DFT results

We ran r2SCAN on Ti₂Pt₆CuAg₃ (space group Cm) and found that its volume of the unit cell (24 atoms) is 367.3 Å³ and its volume per atom is 15.31 Å³.
When ordered In₀.₂Al₀.₈P (space group R3m) is calculated with MS0, the cell volume V (hexagonal axes, 30 atoms) is 647.0 Å³.